Computed values

| formula | space group | method | 300 K effective density of valence-band states NV [cm⁻³] | E(VB) − E(VB−1) in the spin channel of the valence-band maximum [eV] | absolute energy difference between the majority- and minority-spin VBMs [eV] |
|---|---|---|---|---|---|
| TlCoCrF6 | Cm | r2SCAN+U | 1.1e+21 | 0.01 | 0.64 |
| Br2 I2 Pa1 | Pbam | r2SCAN+rVV10 | 9.8e+19 | 0.00 | 2.15 |
| Gd3Al4CmO12 | Pm | r²SCAN | 3.2e+20 | 0.11 | 0.80 |
| KMnVBr6 | C2/c | r2SCAN+U+rVV10 | 3.2e+20 | 0.00 | 0.70 |